First-principles data

| crystal | space group | functional | result |
|---|---|---|---|
| Bi₈OsSb₃S₁₆Br₄ | C2/m, no. 12 | r2SCAN+rVV10 | unit-cell volume (Z = 2) 1533 Å³; volume per atom 23.95 Å³ |
| Tm₂CdS₄ | Fd3̄m, no. 227 | DFT-PBE | unit-cell volume 1398 Å³; number of formula units Z 8; volume per atom 24.97 Å³ |
| CaNF | P2/m | DFT-r2SCAN | unit-cell volume (Z = 4) 181.8 Å³ |
| ZnIn2SnO6 | Ibca | r2SCAN+rVV10 | unit-cell volume (Z = 8) 981.6 Å³ |
| BaSrTa₂O₆ | P4/mmm, no. 123 | DFT-PBEsol | unit-cell volume 133.1 Å³; number of formula units Z 1 |
| AgCuAl2Se2Te2 | C2 | DFT-PBEsol | unit-cell volume (16 atoms) 406.9 Å³ |
| cubic quadruple perovskite SrMn₇O₁₂ | - | DFT-r2SCAN | unit-cell volume 405.7 Å³; number of formula units Z 2 |
| CuSc₂ZrO | P4/mmm, no. 123 | mBEEF | unit-cell volume (5 atoms) 82.13 Å³; volume per atom 16.43 Å³ |
| double perovskite Sr₂ScNbO₆ | P2₁/c, no. 14 | DFT-HSE06 | unit-cell volume (Z = 2) 260.2 Å³ |
| KAlP2O7 | P21/c | r2SCAN+rVV10 | unit-cell volume 538.6 Å³; number of atoms in the cell 44 |
| W₂Si | P3̄m1, no. 164 | BEEF-vdW | unit-cell volume (3 atoms) 45.36 Å³ |
| Ba₃PdV₄(PO₄)₈ | C2, no. 5 | r2SCAN+U | unit-cell volume (96 atoms) 1287 Å³ |
| B1 ScN | - | optB88-vdW | unit-cell volume 91.24 Å³; number of formula units Z 4; volume per atom 11.40 Å³ |
| Ti₂NbMoC₄ | R3̄m, no. 166 | DFT-PBEsol | unit-cell volume (hexagonal axes) 245.1 Å³; number of atoms in the cell 24 |
| Ag₃PS₃ | R3c, no. 161 | DFT-PBEsol | unit-cell volume (hexagonal axes, 42 atoms) 840.5 Å³ |
| FeCo₄Pt₄ | C2/m, no. 12 | DFT-r2SCAN | unit-cell volume (18 atoms) 238.9 Å³ |
| AgTlI₂ | I4/mcm, no. 140 | DFT-HSE06 | unit-cell volume (Z = 4) 563.0 Å³; volume per atom 35.19 Å³ |
| CaNpNi₈B₂ | P6/mmm, no. 191 | DFT-r2SCAN | unit-cell volume (12 atoms) 145.2 Å³ |
| CsH₄BO₄ | I4̄, no. 82 | DFT-PBE | unit-cell volume (20 atoms) 262.6 Å³ |
| Ba₃Ag₃Cd₂InGe₆ | F222, no. 22 | DFT-r2SCAN | unit-cell volume (60 atoms) 1448 Å³ |
| GaSb | I4̄m2, no. 119 | LAK | unit-cell volume (4 atoms) 101.2 Å³ |
| VW2 | I4/mmm | DFT-PBEsol | unit-cell volume (Z = 2) 88.04 Å³ |
| CoCu | P6̄m2, no. 187 | CHGNet 0.3.0 (machine-learned potential) | unit-cell volume 22.79 Å³; number of atoms in the cell 2 |
| MgCdZn₂S₄ | Amm2, no. 38 | DFT (LDA) | unit-cell volume 336.5 Å³; number of formula units Z 2; volume per atom 21.03 Å³ |
| Mn₂CrSbS₆ | Imma, no. 74 | r2SCAN+rVV10 | unit-cell volume 1618 Å³; number of formula units Z 8 |
| TaW₂Au | P4/nmm, no. 129 | DFT-r2SCAN | unit-cell volume (Z = 2) 132.8 Å³; volume per atom 16.60 Å³ |
| ordered InSb₀.₂₅As₀.₇₅ | Pm3̄m, no. 221 | DFT-PBEsol | unit-cell volume (8 atoms) 191.3 Å³; volume per atom 23.91 Å³ |
| TlV₃S₆ | Cm, no. 8 | DFT-r2SCAN | unit-cell volume (Z = 2) 453.6 Å³ |
| Zn₃N₂ | P6₃/mmc, no. 194 | DFT (LDA) | unit-cell volume 111.8 Å³; number of formula units Z 2 |
| V₂O₅ | Pnma, no. 62 | r2SCAN+D4 | unit-cell volume (28 atoms) 350.8 Å³ |
| TaS2 | R-3m | r2SCAN+rVV10 | unit-cell volume (hexagonal axes) 178.7 Å³; number of atoms in the cell 9; volume per atom 19.86 Å³ |
| AgAlO2 | P63/mmc | SCAN+rVV10 | unit-cell volume 86.92 Å³; number of formula units Z 2 |